Calculated properties

Compound; Space group; Method; Result
Y₇PdBr₁₂; No. 148; r2SCAN+rVV10 shifted to the HSE06 gap; "computed onset above band gap 0.10 eV; onset of direct absorption at 10 per μm 0.64 eV; direct absorption at 589 nm 11 per μm; efficiency of an ideal solar cell 0.5 μm thick by direct absorption 14.5 %"
CaWO₄; No. 14; r2SCAN shifted to the HSE06 gap; "computed onset above band gap 0.29 eV; onset of direct absorption at 10 per μm 3.64 eV; direct absorption at 589 nm 0.00 per μm; efficiency of an ideal solar cell 0.5 μm thick by direct absorption 6.6 %"
Ba₂BiOsO₆; No. 148; r2SCAN shifted to the HSE06 gap; "computed onset above band gap 0.18 eV; onset of direct absorption at 10 per μm 2.74 eV; direct absorption at 589 nm 0.00 per μm; efficiency of an ideal solar cell 0.5 μm thick by direct absorption 12.3 %"
Rb₂CeSnS₄; No. 10; r2SCAN+rVV10 shifted to the HSE06 gap; "computed onset above band gap 0.15 eV; onset of direct absorption at 10 per μm 1.48 eV; efficiency of an ideal solar cell 0.5 μm thick by direct absorption 24.6 %"
K₂TlPdF₆; No. 12; r2SCAN shifted to the HSE06 gap; "computed onset above band gap 0.22 eV; onset of direct absorption at 10 per μm 2.84 eV; direct absorption at 589 nm 0.00 per μm; efficiency of an ideal solar cell 0.5 μm thick by direct absorption 12.1 %"
Zr₂Ni₂AlSb; No. 122; r2SCAN shifted to the HSE06 gap; "computed onset above band gap 0.07 eV; onset of direct absorption at 10 per μm 1.32 eV; direct absorption at 589 nm 46 per μm; efficiency of an ideal solar cell 0.5 μm thick by direct absorption 21.8 %"
Ca₇Cu₁₇O₂₄; No. 6; r2SCAN shifted to the HSE06 gap; "computed onset above band gap 0.04 eV; onset of direct absorption at 10 per μm 3.33 eV; direct absorption at 589 nm 0.00 per μm; efficiency of an ideal solar cell 0.5 μm thick by direct absorption 3.3 %"
BaRhH₃; No. 20; r2SCAN shifted to the HSE06 gap; "computed onset above band gap 0.01 eV; efficiency of an ideal solar cell 0.5 μm thick by direct absorption 32.5 %"
C₈H₆CuN₃; No. 14; r2SCAN+rVV10 shifted to the HSE06 gap; "computed onset above band gap 0.09 eV; onset of direct absorption at 10 per μm 2.69 eV; direct absorption at 589 nm 0.00 per μm; efficiency of an ideal solar cell 0.5 μm thick by direct absorption 9.5 %"
BaAu₂SiTe₄; No. 23; r2SCAN+rVV10 shifted to the HSE06 gap; "computed onset above band gap 1.19 eV; onset of direct absorption at 10 per μm 2.35 eV; direct absorption at 589 nm 4.7 per μm; efficiency of an ideal solar cell 0.5 μm thick by direct absorption 7.6 %"
TlPu₂O₆; No. 162; r2SCAN shifted to the HSE06 gap; "computed onset above band gap 0.54 eV; onset of direct absorption at 10 per μm 2.04 eV; direct absorption at 589 nm 20 per μm; efficiency of an ideal solar cell 0.5 μm thick by direct absorption 16.2 %"
RbTlSe2; I4/mcm; r2SCAN+rVV10 shifted to the HSE06 gap; "computed onset above band gap 0.11 eV; onset of direct absorption at 10 per μm 2.50 eV; direct absorption at 589 nm 2.0 per μm; efficiency of an ideal solar cell 0.5 μm thick by direct absorption 20.4 %"
PbBi₆PtI₁₂; No. 148; r2SCAN+rVV10 shifted to the HSE06 gap; "computed onset above band gap 0.39 eV; onset of direct absorption at 10 per μm 2.28 eV; direct absorption at 589 nm 1.1 per μm; efficiency of an ideal solar cell 0.5 μm thick by direct absorption 18.4 %"
Li₂P₃; No. 12; r2SCAN shifted to the HSE06 gap; "computed onset above band gap 0.14 eV; onset of direct absorption at 10 per μm 2.65 eV; direct absorption at 589 nm 2.4 per μm; efficiency of an ideal solar cell 0.5 μm thick by direct absorption 26.6 %"
K₃Ba₂NpS₆; No. 12; r2SCAN+rVV10 shifted to the HSE06 gap; "computed onset above band gap 0.43 eV; onset of direct absorption at 10 per μm 2.63 eV; direct absorption at 589 nm 0.16 per μm; efficiency of an ideal solar cell 0.5 μm thick by direct absorption 16.2 %"
LiB₆C; No. 38; r2SCAN shifted to the HSE06 gap; "computed onset above band gap 1.02 eV; onset of direct absorption at 10 per μm 4.05 eV; direct absorption at 589 nm 0.00 per μm; efficiency of an ideal solar cell 0.5 μm thick by direct absorption 2.8 %"
RbNaAgSb; No. 11; r2SCAN+rVV10 shifted to the HSE06 gap; "computed onset above band gap 0.49 eV; onset of direct absorption at 10 per μm 2.18 eV; direct absorption at 589 nm 9.7 per μm; efficiency of an ideal solar cell 0.5 μm thick by direct absorption 19.2 %"
TlAg₂RuCl₈; No. 10; r2SCAN+rVV10 shifted to the HSE06 gap; "computed onset above band gap 0.71 eV; onset of direct absorption at 10 per μm 2.20 eV; direct absorption at 589 nm 4.7 per μm; efficiency of an ideal solar cell 0.5 μm thick by direct absorption 19.3 %"
PbBi4S7; Cm; r2SCAN+rVV10 shifted to the HSE06 gap; "computed onset above band gap 0.35 eV; onset of direct absorption at 10 per μm 2.28 eV; direct absorption at 589 nm 2.7 per μm; efficiency of an ideal solar cell 0.5 μm thick by direct absorption 23.9 %"
NaCeMnWO6; R3m; r2SCAN+U shifted to the HSE06 gap; "computed onset above band gap 0.51 eV; onset of direct absorption at 10 per μm 3.37 eV; direct absorption at 589 nm 0.00 per μm; efficiency of an ideal solar cell 0.5 μm thick by direct absorption 7.5 %"
MnGe₂O₆; No. 136; r2SCAN+U shifted to the HSE06 gap; "computed onset above band gap 0.89 eV; onset of direct absorption at 10 per μm 3.88 eV; direct absorption at 589 nm 0.00 per μm; efficiency of an ideal solar cell 0.5 μm thick by direct absorption 1.5 %"
Li₄IrO₅; No. 87; r2SCAN shifted to the HSE06 gap; "computed onset above band gap 0.00 eV; onset of direct absorption at 10 per μm 1.96 eV; direct absorption at 589 nm 32 per μm; efficiency of an ideal solar cell 0.5 μm thick by direct absorption 25.1 %"
Sr₅In₂As₆; No. 55; r2SCAN+rVV10 shifted to the HSE06 gap; "computed onset above band gap 0.56 eV; onset of direct absorption at 10 per μm 2.00 eV; direct absorption at 589 nm 12 per μm; efficiency of an ideal solar cell 0.5 μm thick by direct absorption 16.8 %"
K₂Ag₂ThTe₄; No. 12; r2SCAN+rVV10 shifted to the HSE06 gap; "computed onset above band gap 0.84 eV; onset of direct absorption at 10 per μm 2.67 eV; direct absorption at 589 nm 1.7 per μm; efficiency of an ideal solar cell 0.5 μm thick by direct absorption 13.1 %"